Rh<sub>5</sub>W<sub>4</sub>Zn (space group P4/mmm, no. 123), (110) surface, 3.9 Å thick film by PET-MAD-S 1.6 (machine-learned potential) → surface formation energy 2.97 J m-2
BiO<sub>3</sub>Sc (space group C2/m, no. 12), (001) surface, outermost layer O, subsurface Bi by r²SCAN → surface formation energy 0.53 J m-2
RbSb (space group P2<sub>1</sub>2<sub>1</sub>2<sub>1</sub>, no. 19), (001) surface, 19.1 Å thick film by SevenNet-l3i5 (machine-learned potential) → surface formation energy 0.07 J m-2
MnAuSb (space group F-43m), (110) surface, ending in MnAuSb over MnAuSb by r²SCAN → surface formation energy 0.70 J m-2
half-Heusler RuSbZr, (110) surface by r²SCAN → surface formation energy 1.45 J m-2
Ge<sub>5</sub>Ni<sub>3</sub>Pr<sub>2</sub> (space group Ibam, no. 72), (121) surface, spin polarization neglected by r²SCAN → surface formation energy 1.20 J m-2
Ag<sub>2</sub>AsS<sub>2</sub> (space group Pc, no. 7), (110) surface by r2SCAN+rVV10 → surface formation energy 0.50 J m-2
Sb<sub>3</sub>ScTe<sub>6</sub> (space group R-3m, no. 166), (0001) surface by r2SCAN+rVV10 → surface formation energy 0.15 J m-2
Ir<sub>4</sub>La<sub>2</sub>Si<sub>3</sub>Ti (space group P-4m2, no. 115), (001) surface by r²SCAN → surface formation energy 1.67 J m-2
KNbTe2 (space group P63/mmc), (11-20) surface by r²SCAN → surface formation energy 0.35 J m-2
LaZnSbS (space group R-3m), (10-11) surface, ending in Sb over Zn by r2SCAN+rVV10 → surface formation energy 0.78 J m-2
HfPtZn (space group Cmcm, no. 63), (100) surface, 6.5 Å thick film by vdW-DF-cx (remark: doubtful: it includes the strain energy of another functional's geometry) → surface formation energy 2.41 J m-2
NiSi<sub>3</sub>Y (space group Cmmm, no. 65), (131) surface, outermost layer NiSi<sub>3</sub>, subsurface 2 Y by r²SCAN → surface formation energy 1.39 J m-2
O<sub>8</sub>PbSn<sub>3</sub> (space group R-3, no. 148), (3-2-12) surface by r2SCAN+rVV10 → surface formation energy 1.54 J m-2
CoSn<sub>4</sub> (space group I4<sub>1</sub>/acd, no. 142), (110) surface, 4.3 Å thick film by PBEsol → surface formation energy 0.77 J m-2
B<sub>6</sub>Hf<sub>3</sub>Nb<sub>2</sub> (space group Cmmm, no. 65), (010) surface by r²SCAN → surface formation energy 2.74 J m-2
Sb<sub>3</sub>Se<sub>6</sub>Si (space group R3, no. 146), (10-11) surface by r2SCAN+rVV10 (remark: perhaps lowered by a distortion) → surface formation energy 0.17 J m-2
Cu<sub>6</sub>La<sub>4</sub>MnS<sub>10</sub> (space group P-1, no. 2), (001) surface, outermost layer half a plane of S, subsurface Cu by r²SCAN → surface formation energy 0.67 J m-2
B<sub>2</sub>C<sub>2</sub>Er (space group P4/mbm, no. 127), (101) surface, outermost layer half a plane of Er, subsurface BC by r²SCAN → surface formation energy 1.97 J m-2
Bi<sub>31</sub>NiO<sub>32</sub>Se<sub>16</sub> (space group P4mm, no. 99), (101) surface by r²SCAN → surface formation energy 0.50 J m-2
InPSZn (space group R3m, no. 160), (11-20) surface, 16.0 Å thick film by HSE06 → surface formation energy 0.51 J m-2
Cu<sub>2</sub>S<sub>2</sub>Se<sub>2</sub>SiZn (space group Fmm2, no. 42), (010) surface, outermost layer half a plane of Cu, subsurface Se by r²SCAN → surface formation energy 0.61 J m-2
AlGa<sub>3</sub>InSb<sub>5</sub> (space group Cm, no. 8), (010) surface, 8.8 Å thick film by r²SCAN → surface formation energy 0.54 J m-2
CuO<sub>3</sub>Si (space group P4/m, no. 83), (130) surface by r2SCAN+U+rVV10 → surface formation energy 0.23 J m-2